First-principles data

Cu4Ge [I4/m] was studied in r2SCAN, where its energy of the highest-frequency phonon mode equals 30 meV.
NdMgPt [P-62m] was studied in r2SCAN, where its energy of the highest-frequency phonon mode equals 35 meV.
Within r2SCAN, In3Se4 [R-3m] is found to have an energy of the highest-frequency phonon mode of 26 meV.
insizwaite (PtBi2) was studied in r2SCAN, where its energy of the highest-frequency phonon mode equals 18 meV.
TaO [Pm-3m] was studied in PBEsol+SOC, where its energy of the highest-frequency phonon mode equals 80 meV.
Within r2SCAN, inverse perovskite Lu3InN is found to have an energy of the highest-frequency phonon mode of 60 meV.
Within r2SCAN, ZrTi3Sb2P2 [P3m1] is found to have an energy of the highest-frequency phonon mode of 49 meV.
Within PBEsol+SOC, BaRh2Sn2 [I4/mmm] is found to have an energy of the highest-frequency phonon mode of 28 meV.
Within r2SCAN, BaZnSn [P63/mmc] is found to have an energy of the highest-frequency phonon mode of 22 meV.
D022 HfAl3 was studied in r2SCAN, where its energy of the highest-frequency phonon mode equals 44 meV.
Within r2SCAN, Heusler Ni2ZrAl is found to have an energy of the highest-frequency phonon mode of 39 meV.
CaAu2 [Imma] was studied in PBEsol+SOC, where its energy of the highest-frequency phonon mode equals 26 meV.